First-principles data

Within r2SCAN+rVV10, half-Heusler PbPtZr is found to have a net magnetic moment per f.u. of 0.00 μ_B.

rhombohedral Ca₃B₂N₄ (R3̄m, rhombohedral) was studied in DFT (r2SCAN), where its total spin moment equals 0.00 μB/formula unit.

full-Heusler Co2ZrGa (Fm-3m) was studied in DFT-PBEsol (remark: other calculations of this phase find no net moment), where its net magnetic moment equals 0.99 μB per formula unit.

Within r2SCAN+rVV10, IrCo4Ni3 (P3m1) (remark: another spin order may be lower) is found to have a magnetic moment of 10.25 μB per formula unit.